With r²SCAN, we obtain for Pd4NiMg5 (space group No. 123) a cell volume V (Z = 1) of 152.9 Å³.
Calculations on Bi4Zr5 (space group No. 193) with PET-MAD-S 1.6 (machine-learned potential) yield a unit-cell volume of 430.6 Å³ and a number of atoms in the cell of 18.
With GGA-PBEsol, we obtain for AlSc2YN4 (space group No. 65) a unit cell volume (Z = 2) of 179.6 Å³ and a volume per atom of 11.23 Å³.
With LAK, we obtain for Al2GaB3Sb6 (space group No. 156) a volume of the conventional unit cell (12 atoms) of 295.1 Å³.
With r²SCAN, we obtain for AgCu2Pt (space group No. 65) a conventional cell volume (Z = 2) of 110.3 Å³.
With PET-MAD-S 1.6 (machine-learned potential), we obtain for TlBiS2 (space group R-3m) a volume of the unit cell (hexagonal axes) of 328.4 Å³, a number of atoms in the cell of 12 and a volume per atom of 27.36 Å³.
Calculations on Al2HgTe4 (space group No. 111) with LDA yield a cell volume V (7 atoms) of 214.4 Å³.
Calculations on AlIn2BSb4 (space group No. 8) with GGA-PBEsol yield a volume of the conventional unit cell (16 atoms) of 457.3 Å³.
Calculations on NaClF2 (space group No. 12) with r²SCAN yield a cell volume (Z = 2) of 129.0 Å³.
With r²SCAN, we obtain for BeCN2 (space group No. 14) a volume of the conventional unit cell of 120.5 Å³ and a number of formula units Z of 4.
With CHGNet 0.3.0 (machine-learned potential), we obtain for full-Heusler Fe2MnSi a volume of the unit cell (Z = 4) of 174.3 Å³.
With MACE-MPA-0 (machine-learned potential), we obtain for magnesium germanium nitride (MgGeN2) (space group No. 122) a unit cell volume (Z = 4) of 194.5 Å³.